Simulation summary

Formula & Symmetry & Theory & Remark & Result \\
\hline
AsCr6Ga & R-3 & r2SCAN & The state that began with all its spins parallel has lost its moments, and lies 110 meV per spin above this order in r2SCAN, which is far less than parallel spins do in the model. So its spins don't follow the model, and none of these values can be relied on & mean field temperature 2610 K; Curie Weiss temperature -3560 K; magnon bandwidth 448 meV; fastest magnon speed 89 km/s \\
Fe4KRbS6 & Amm2 & r2SCAN & - & mean field temperature 1910 K; Curie Weiss temperature -1570 K \\
C10H12MnN2O6 & C2/c & r2SCAN+rVV10 & - & mean field temperature 14 K; Curie Weiss temperature -14 K; magnon bandwidth 1.4 meV; fastest magnon speed 0.90 km/s; slowest magnon speed 0.05 km/s \\
PtRu2O6 & P-3m1 & r2SCAN & - & mean field temperature 271 K; slowest magnon speed 12 km/s \\
FrFe2Cl8 & C2/m & r2SCAN & - & mean field temperature 194 K; Curie Weiss temperature 147 K; magnon bandwidth 42 meV; fastest magnon speed 7.4 km/s \\
Ca2MnTe3 & Cmcm & r2SCAN & - & mean field temperature 198 K; Curie Weiss temperature -248 K \\
Bi2O6RhZn & R3 & r2SCAN & - & mean field temperature 225 K; Curie Weiss temperature 225 K; magnon bandwidth 179 meV \\
As2NbV & Pnma & r2SCAN & - & mean field temperature 732 K; magnon bandwidth 258 meV \\